Simulation summary

Task: estimate the r²SCAN+rVV10 and r²SCAN result for In(IO3)2(OH)·H2O in P-1.
Answer: Froehlich coupling parameter of the electron polaron 3.75, electron-polaron binding energy Eb 178 meV, polaron mass for electrons 3.2 m0 and effective LO phonon energy ħω_LO 45 meV

Task: estimate the r2SCAN meta-GGA result for cubic TiRuIrAl in F-43m.
Answer: Froehlich coupling parameter of the electron polaron 0.151, electron-polaron binding energy Eb 6.2 meV, polaron mass for electrons 0.47 m0, hole–LO-phonon Fröhlich coupling αh 0.109, binding energy E_pol of a hole polaron 4.4 meV and m* (hole polaron) 0.24 m0

Q: What does r2SCAN meta-GGA give for MgHgS2 in R3m?
A: The Froehlich coupling parameter of the electron polaron is 0.759, the electron-polaron binding energy Eb is 22 meV, the polaron mass for electrons is 0.17 m0, the hole–LO-phonon Fröhlich coupling αh is 1.73, the binding energy E_pol of a hole polaron is 52 meV and the m* (hole polaron) is 1.2 m0.

Q: What does r2SCAN meta-GGA give for cubic Li4Be3(PO4)3Cl in P-43n?
A: The Froehlich coupling parameter of the electron polaron is 2.03, the electron-polaron binding energy Eb is 194 meV, the polaron mass for electrons is 0.84 m0, the hole–LO-phonon Fröhlich coupling αh is 8.30 and the effective LO phonon energy ħω_LO is 93 meV.

Q: What does r2SCAN meta-GGA give for monoclinic Mg2V2O7 (magnesium pyrovanadate) in C2/c?
A: The Froehlich coupling parameter of the electron polaron is 4.57, the electron-polaron binding energy Eb is 412 meV, the polaron mass for electrons is 17 m0, the hole–LO-phonon Fröhlich coupling αh is 5.46 and the effective LO phonon energy ħω_LO is 85 meV.

Task: estimate the r2SCAN meta-GGA result for monoclinic BaNbO2(AsO4) in P2_1/c.
Answer: Froehlich coupling parameter of the electron polaron 10.5, hole–LO-phonon Fröhlich coupling αh 7.41 and effective LO phonon energy ħω_LO 52 meV

Task: estimate the r²SCAN+rVV10 and r²SCAN result for rhombohedral Sr3P2S8 in R-3c.
Answer: Froehlich coupling parameter of the electron polaron 3.38, electron-polaron binding energy Eb 83 meV, polaron mass for electrons 2.4 m0 and effective LO phonon energy ħω_LO 24 meV

Task: estimate the r2SCAN meta-GGA result for stannite CuZn2GaSe4.
Answer: Froehlich coupling parameter of the electron polaron 0.240, electron-polaron binding energy Eb 7.2 meV, polaron mass for electrons 0.11 m0, hole–LO-phonon Fröhlich coupling αh 0.559, binding energy E_pol of a hole polaron 17 meV and effective LO phonon energy ħω_LO 30 meV

Q: What does r²SCAN+rVV10 and r²SCAN give for rhombohedral SrAl2As2 in R-3m?
A: The Froehlich coupling parameter of the electron polaron is 0.463, the electron-polaron binding energy Eb is 14 meV, the polaron mass for electrons is 0.37 m0, the hole–LO-phonon Fröhlich coupling αh is 0.314, the binding energy E_pol of a hole polaron is 9.6 meV and the m* (hole polaron) is 0.19 m0.

Task: estimate the r2SCAN meta-GGA result for tetragonal B4CO4 in I-4.
Answer: Froehlich coupling parameter of the electron polaron 1.07, electron-polaron binding energy Eb 150 meV, polaron mass for electrons 0.67 m0, hole–LO-phonon Fröhlich coupling αh 2.56 and effective LO phonon energy ħω_LO 138 meV

Task: estimate the r2SCAN meta-GGA result for monoclinic MgZr4O9 in C2/m.
Answer: Froehlich coupling parameter of the electron polaron 4.15, electron-polaron binding energy Eb 348 meV, hole–LO-phonon Fröhlich coupling αh 6.56 and effective LO phonon energy ħω_LO 79 meV

Q: What does r2SCAN meta-GGA give for monoclinic Sr2GeO4 (strontium orthogermanate) in P2_1/c?
A: The Froehlich coupling parameter of the electron polaron is 2.47, the electron-polaron binding energy Eb is 129 meV, the polaron mass for electrons is 0.67 m0 and the effective LO phonon energy ħω_LO is 50 meV.